Computed values

Tl₂OCl₃ (P3̄m1) | vdW-DF3-opt2 | ρ: 6.05 g cm⁻³ | formation energy ΔEcp relative to the most competing phases: 168 meV per atom | density of states at the Fermi energy: 0.33 per eV per atom